First-principles data

Crystal, Space group, Method, Result
orthorhombic K₂PdF₃Cl, "Amm2, orthorhombic", DFT-LDA, cell volume 248.0 Å³; number of formula units Z 2; volume per atom 17.71 Å³
Ir3CuAl4, Im-3m, r2SCAN meta-GGA, cell volume 213.4 Å³; number of atoms in the cell 16; volume per atom 13.34 Å³
rhombohedral TaW₂B₆, "R3̄m, rhombohedral", r2SCAN meta-GGA, cell volume (hexagonal axes) 246.8 Å³; number of atoms in the cell 27
monoclinic Hg₈S₆TeSe, "Pm, monoclinic", optB88-vdW, cell volume (16 atoms) 438.7 Å³
tetragonal BaSrGa₆In₂, "P4mm, tetragonal", PET-OMat-S (machine-learned potential), cell volume 248.1 Å³; number of formula units Z 1; volume per atom 24.81 Å³
tetragonal TaAs₂ (tantalum diarsenide), "P4/nmm, tetragonal", PET-OMAD-S (machine-learned potential), cell volume 103.8 Å³; number of formula units Z 2
monoclinic CsSbS₂, "P2₁/c, monoclinic", revPBE+D3, cell volume 516.0 Å³; number of atoms in the cell 16; volume per atom 32.25 Å³
rhombohedral Ti₂PdTe₃Se₃, "R3, rhombohedral", rVV10, cell volume (hexagonal axes) 688.6 Å³; number of formula units Z 3
carbon dioxide-III, -, r²SCAN+D3(BJ)-ATM, cell volume 168.4 Å³; number of atoms in the cell 12
tetragonal NaAuRe₂O₈, "I4̄, tetragonal", SevenNet-l3i5 (machine-learned potential), cell volume 358.8 Å³; number of formula units Z 2; volume per atom 14.95 Å³
monoclinic Mn₃InGaAs₄, "Pm, monoclinic", r²SCAN+rVV10, cell volume (Z = 8) 1403 Å³
rhombohedral ZnSnBi₂, "R3m, rhombohedral", r2SCAN meta-GGA, "cell volume (hexagonal axes, 12 atoms) 413.9 Å³; volume per atom 34.49 Å³"